Within DFT (r2SCAN), tetragonal Pt2Si is found to have a total spin moment of 0.00 μB per formula unit.
cubic MgTm6S8 (Fm-3m) was studied in DFT (r2SCAN) (remark: 4f moments left out), where its net moment equals 0.00 μB/formula unit.
Within DFT (r2SCAN), Mn3Rh4Al (P4/mmm) is found to have a net magnetisation of 0.00 μB per formula unit.
Within DFT (r2SCAN), antiperovskite BiCa3N (Pm-3m) is found to have a total magnetic moment of 0.00 μB per formula unit.